First-principles data

r²SCAN + spin-orbit coupling run on Ba₂Ag₂ThSe₅ in C2/m finished: valence-band spin splitting Δv = 0.00 meV, VB spin-splitting coefficient α = 0.00 eV Å, conduction-band spin splitting Δc = 0.00 meV, spin-splitting coefficient αCB = 0.00 eV Å